Computed values

- MnAl₂Si (#136): r2SCAN meta-GGA volume of the unit cell (Z = 4) 241.9 Å³
- Ta₈Pb (#139): DFT (PBEsol) volume of the unit cell 329.7 Å³, number of formula units Z 2
- Ti4C3N (Pm-3m): SevenNet-l3i5 (machine-learned potential) volume of the unit cell (Z = 1) 80.83 Å³
- CaYRhGa (#38): DFT (PBEsol) volume of the unit cell 179.9 Å³, number of formula units Z 2, volume per atom 22.49 Å³
- SrSnN₂ (#122): SOGGA volume of the unit cell 265.1 Å³, number of atoms in the cell 16, volume per atom 16.57 Å³
- Pt₂GaSb (#31): DFT (PBEsol) volume of the unit cell 141.4 Å³, number of atoms in the cell 8
- NiCu3As2 (P-4m2): MACE-MPA-0 (machine-learned potential) volume of the unit cell 84.55 Å³, number of formula units Z 1
- KNbMoO6 (P4bm): DFT (PBEsol) volume of the unit cell 490.7 Å³, number of formula units Z 4
- Zr₂RuPd (#225): r2SCAN-L volume of the unit cell (Z = 4) 290.1 Å³
- Ga2In3N5 (C2/m): DFT (PBEsol) volume of the unit cell (20 atoms) 226.5 Å³
- BiAs₂PS₆ (#6): rVV10 volume of the unit cell 465.6 Å³, number of formula units Z 2, volume per atom 23.28 Å³
- BeZnTe2 (P-4m2): DFT (PBEsol) volume of the unit cell (4 atoms) 99.74 Å³
- FeNi3Si4 (R3): r2SCAN meta-GGA volume of the unit cell (hexagonal axes, 24 atoms) 261.6 Å³
- SnSiCo6Ge4 (P6/mmm): DFT (PBEsol) volume of the unit cell 164.3 Å³, number of atoms in the cell 12
- Mg3BN3 (P4/mmm): vdW-DF2 volume of the unit cell 80.24 Å³, number of formula units Z 1, volume per atom 11.46 Å³
- Pd₃Fe (#12): DFT (PBEsol) volume of the unit cell (Z = 2) 111.8 Å³
- ordered Ga₀.₄Al₀.₆P (#160): PET-MAD-S 1.6 (machine-learned potential) volume of the unit cell (hexagonal axes) 612.3 Å³, number of atoms in the cell 30, volume per atom 20.41 Å³
- YTaCl₈ (#3): PET-OMat-S+D3(BJ) (machine-learned potential) volume of the unit cell 279.4 Å³, number of atoms in the cell 10
- MnLi (#221): DFT (PBE) volume of the unit cell 29.10 Å³, number of atoms in the cell 2
- Sr₂Li₂HfSe₅ (#12): PET-MAD-S 1.6 (machine-learned potential) volume of the unit cell (Z = 2) 490.6 Å³
- NiCoScF₇ (#18): r2SCAN+U volume of the unit cell 973.6 Å³, number of formula units Z 8
- RuIn₂ (#123): r2SCAN-L volume of the unit cell (Z = 1) 64.55 Å³
- HfPt4 (I4/m): DFT (PBEsol) volume of the unit cell (Z = 2) 158.4 Å³
- Sc₃PtZn₂ (#164): r2SCAN+D3(BJ)-ATM volume of the unit cell 107.0 Å³, number of formula units Z 1, volume per atom 17.83 Å³
- Mo2Fe2SiAs (Pmc21): r2SCAN meta-GGA volume of the unit cell 162.4 Å³, number of atoms in the cell 12
- MnRuPt₂Ni₂ (#10): PET-OMat-S (machine-learned potential) volume of the unit cell (6 atoms) 80.04 Å³
- Rb₂Al₂Sb₂O₇ (#164): r2SCAN+rVV10 volume of the unit cell 230.2 Å³, number of formula units Z 1, volume per atom 17.71 Å³
- ordered Mg₀.₂Zn₀.₈O (#160): SevenNet-0 (machine-learned potential) volume of the unit cell (hexagonal axes, 30 atoms) 371.7 Å³, volume per atom 12.39 Å³
- Al₃B₃P₄As₂ (#156): HISS volume of the unit cell 197.1 Å³, number of atoms in the cell 12
- hcp Re (P63/mmc): PW91 volume of the unit cell (2 atoms) 29.87 Å³
- SmNiC₂ (#38): r2SCAN meta-GGA volume of the unit cell (8 atoms) 102.0 Å³
- R-Nb2O5 (C2/m): MACE-MPA-0+D3(BJ) (machine-learned potential) volume of the unit cell (Z = 2) 202.9 Å³